Calculated properties

HSE predicts that RhSrTeO6 (10-11) (P312, #149) (top layer 2 O, then Rh, from the bulk band edges) has a surface ionization potential (IP) of 7.08 eV.

r²SCAN+rVV10 predicts that B2S3 (101) (P2_1/c, #14) (top layer S (out of BS), then B (out of BS), S, BS, B4S6, BS, S, BS, BS and S, from the bulk band edges) has a surface ionization potential (IP) of 6.51 eV.

r²SCAN+rVV10 predicts that Hg5CsCl11 (110) (C2/m, #12) (top layer Cl, then Cl and Hg, from the bulk band edges) has a surface ionization potential (IP) of 7.34 eV.